Computed values

Li1 Na1 O4 Sc2 (R-3m, No. 166) | r2SCAN meta-GGA | unit cell volume (hexagonal axes, 24 atoms) 260.4 Å³ | volume per atom 10.85 Å³
Ni1 P2 Zr1 (P4/nmm, No. 129) | DFT (PBE) | unit cell volume 116.8 Å³ | number of formula units Z 2 | volume per atom 14.60 Å³
C1 Sc3 (R-3m, No. 166) | r2SCAN meta-GGA | unit cell volume (hexagonal axes, Z = 3) 237.7 Å³
Ge1 Pd2 Ra1 (Pmmn, No. 59) | r2SCAN meta-GGA | unit cell volume (8 atoms) 196.2 Å³ | volume per atom 24.52 Å³
N2 Nb1 Ta1 (P321, No. 150) | PET-OMAD-S (machine-learned potential) | unit cell volume 135.3 Å³ | number of formula units Z 3
Cu3 Mg2 Si1 (R-3m, No. 166) | HISS | unit cell volume (hexagonal axes) 256.8 Å³ | number of formula units Z 3
Li2 Nb8 Pt2 Rh7 (I4/mmm, No. 139) | r2SCAN meta-GGA | unit cell volume 589.0 Å³ | number of formula units Z 2
Co1 Fe1 (Fd-3m, No. 227) | r2SCAN meta-GGA | unit cell volume (16 atoms) 181.6 Å³ | volume per atom 11.35 Å³
Au2 Hg1 S1 Se2 Si1 Te1 (Cm, No. 8) | r2SCAN meta-GGA (remark: doubtful: it relaxed to a cell whose proportions differ from the given one's by over 8%) | unit cell volume (Z = 2) 423.3 Å³
fcc actinium | r2SCAN meta-GGA | unit cell volume (4 atoms) 185.0 Å³
Co1 Ni3 Pt4 (I4/mmm, No. 139) | SevenNet-l3i5 (machine-learned potential) | unit cell volume (Z = 2) 214.0 Å³
Sr4Ir4AlGaSi2 (I4mm) | DFT-LDA | unit cell volume 528.1 Å³ | number of formula units Z 2
CaGeO3 (P-1) | HSE06 hybrid DFT | unit cell volume 410.4 Å³ | number of formula units Z 6
K2 Ni3 O8 (P-1, No. 2) | r2SCAN+U | unit cell volume 188.1 Å³ | number of atoms in the cell 13
mullite-type Bi2Fe4O9 | PBE+U | unit cell volume 427.5 Å³ | number of formula units Z 2
hcp elemental erbium | DFT-LDA | unit cell volume (2 atoms) 55.12 Å³
Ru7Pt (Fmm2) | MACE-MPA-0 (machine-learned potential) | unit cell volume (Z = 4) 447.4 Å³ | volume per atom 13.98 Å³
Mn5Si3-type pentatitanium trisilicide | DFT (PBEsol) | unit cell volume (Z = 2) 240.6 Å³
Ge1 O8 Si2 Sn1 (Pmmm, No. 47) | DFT (PBEsol) | unit cell volume (12 atoms) 112.7 Å³
Ca1 Cu2 O3 (Pmmn, No. 59) | HSE06 hybrid DFT | unit cell volume (Z = 2) 148.5 Å³
Ta1 W5 (Cmmm, No. 65) | DFT (PBE) | unit cell volume 196.9 Å³ | number of atoms in the cell 12
Ge2 S1 Sb2 Se1 Te3 (Cm, No. 8) | DFT (PBEsol) | unit cell volume (18 atoms) 501.8 Å³
HfTiO4 (Pnc2) | vdW-DF-cx | unit cell volume (12 atoms) 134.3 Å³
Pb2Sb2O4IBr (Pm) | r2SCAN meta-GGA | unit cell volume 240.1 Å³ | number of atoms in the cell 10 | volume per atom 24.01 Å³
C2 Ta1 Zr1 (C2/m, No. 12) | MACE-MPA-0 (machine-learned potential) | unit cell volume 192.5 Å³ | number of atoms in the cell 16
In2 P1 Sb1 (P3m1, No. 156) | DFT (PBEsol) | unit cell volume 118.9 Å³ | number of formula units Z 1 | volume per atom 29.72 Å³
Ag1 Cu8 Pt3 (C2/m, No. 12) | PET-OMat-S (machine-learned potential) | unit cell volume 319.7 Å³ | number of atoms in the cell 24
wolframite-type nickel tungsten oxide | HSE06 hybrid DFT | unit cell volume 128.8 Å³ | number of formula units Z 2
Al6 C7 Ca2 Hf2 (P-3m1, No. 164) | r2SCAN meta-GGA | unit cell volume 227.6 Å³ | number of formula units Z 1 | volume per atom 13.39 Å³
In2 S1 Te2 (R3m, No. 160) | r2SCAN+rVV10 | unit cell volume (hexagonal axes) 466.4 Å³ | number of formula units Z 3
SrTiCu (I4/mmm) | r2SCAN meta-GGA | unit cell volume 1318 Å³ | number of formula units Z 16
alpha-anhydrous cadmium sulfate | vdW-DF3-opt2 | unit cell volume 146.9 Å³ | number of atoms in the cell 12